Calculated properties

## trigonal Th2NAsO (space group P3m1), (0001) in-plane biaxial strain of +1.5%
r2SCAN+D3(BJ)-ATM results
lowest optical phonon frequency at Γ (imaginary shown as negative): 90.07 1/cm
average high-frequency dielectric constant: 8.513
static refractive index n(0) averaged over directions: 2.918

## TiCoBi (space group F-43m)
LDA results
lowest optical phonon frequency at Γ (imaginary shown as negative): 212.0 1/cm

## monoclinic magnesium niobate (space group C2/m)
MACE-MPA-0 (machine-learned potential) results
lowest optical phonon frequency at Γ (imaginary shown as negative): -97.91 1/cm

## orthorhombic cadmium zirconate (space group Pnma), constrained to the CaZrO3 lattice
PBEsol results
lowest optical phonon frequency at Γ (imaginary shown as negative): -42.02 1/cm
average high-frequency dielectric constant: 5.523
static refractive index n(0) averaged over directions: 2.350

## monoclinic Sc3AsS2Se4 (space group Cm), +2.25% [010] uniaxial strain, lateral dimensions fixed
r2SCAN+D3(BJ) results
lowest optical phonon frequency at Γ (imaginary shown as negative): 60.24 1/cm

## hexagonal gallium ferrite (space group P63/mmc)
PBEsol results
remark: not the ground state
lowest optical phonon frequency at Γ (imaginary shown as negative): 77.99 1/cm

## cubic LuGaO3 (space group Pm-3m)
MACE-MPA-0 (machine-learned potential) results
lowest optical phonon frequency at Γ (imaginary shown as negative): -178.7 1/cm

## trigonal CoBi2O6 (space group P-31m)
SevenNet-l3i5 (machine-learned potential) results
lowest optical phonon frequency at Γ (imaginary shown as negative): 38.02 1/cm

## Au5Ni (space group P4/mmm)
HSE06 results
lowest optical phonon frequency at Γ (imaginary shown as negative): 46.74 1/cm

## rhombohedral BaAuZn2 (space group R-3m), constrained to the BaPdZn2 lattice
PBEsol results
lowest optical phonon frequency at Γ (imaginary shown as negative): 38.95 1/cm

## hexagonal ZrTiSi (space group P-62m)
PBEsol results
lowest optical phonon frequency at Γ (imaginary shown as negative): 163.2 1/cm
ab-plane electron-phonon resistivity at 300 K: 75.13 μΩ·cm
phonon-induced electrical resistivity in the c direction at 300 K: 17.63 μΩ·cm
λ: 0.202
average distance an electron travels between collisions at 300 K: 6.744 nm

## In4GaAl3As8 (space group I-4m2)
PET-MAD-S 1.6+D3(BJ) (machine-learned potential) results
lowest optical phonon frequency at Γ (imaginary shown as negative): 45.04 1/cm
average κL at 300 K: 19.26 W m⁻¹ K⁻¹
phonon thermal conductivity perpendicular to the c-axis at 300 K: 19.83 W m⁻¹ K⁻¹
κph ∥ c at 300 K: 18.10 W m⁻¹ K⁻¹
directionally averaged lattice thermal conductivity at 300 K without isotope scattering: 19.32 W m⁻¹ K⁻¹

## monoclinic CaAs2 (space group P21/m)
PET-OMAD-S (machine-learned potential) results
lowest optical phonon frequency at Γ (imaginary shown as negative): 69.74 1/cm

## SrPtAl2Si (space group I4mm)
PET-OMAD-S (machine-learned potential) results
lowest optical phonon frequency at Γ (imaginary shown as negative): 111.1 1/cm

## 8H-ZnS (space group P63mc), -3.6% biaxial strain in the (10-10) plane, other dimensions held
HISS results
lowest optical phonon frequency at Γ (imaginary shown as negative): 32.64 1/cm

## trigonal Ta3NbHf2C6 (space group P3m1)
PBEsol results
lowest optical phonon frequency at Γ (imaginary shown as negative): 79.47 1/cm
ab-plane electron-phonon resistivity at 300 K: 21.64 μΩ·cm
phonon-induced electrical resistivity in the c direction at 300 K: 22.15 μΩ·cm
λ: 0.584
average distance an electron travels between collisions at 300 K: 5.620 nm

## monoclinic Ga2AlInAs3Sb (space group Cm), (100) in-plane biaxial strain of +2%
PET-OMat-S (machine-learned potential) results
lowest optical phonon frequency at Γ (imaginary shown as negative): 63.72 1/cm

## orthorhombic Mg3Pt2Cu (space group Cmmm)
PBEsol results
lowest optical phonon frequency at Γ (imaginary shown as negative): 83.13 1/cm

## monoclinic CaClI (space group C2/m), under 1.5 GPa
r2SCAN+D3(BJ) results
lowest optical phonon frequency at Γ (imaginary shown as negative): 43.13 1/cm

## trigonal LuAlWO6 (space group P312)
PET-MAD-S 1.6 (machine-learned potential) results
lowest optical phonon frequency at Γ (imaginary shown as negative): 103.4 1/cm

## Zr2CuAs4 (space group P-4m2), +1.5% biaxial strain in the (001) plane, other dimensions held
PBEsol results
lowest optical phonon frequency at Γ (imaginary shown as negative): 83.46 1/cm

## rhombohedral tantalum disulfide (space group R-3m), -1.6% uniaxial deformation along [1-100]
r2SCAN+D3(BJ) results
lowest optical phonon frequency at Γ (imaginary shown as negative): 225.2 1/cm

## cubic lithium hexafluoroarsenate (space group Fm-3m), constrained to the LiPF6 lattice
PBEsol results
lowest optical phonon frequency at Γ (imaginary shown as negative): -91.28 1/cm

## monoclinic Si3C2 (space group Cm)
PBEsol results
lowest optical phonon frequency at Γ (imaginary shown as negative): 153.2 1/cm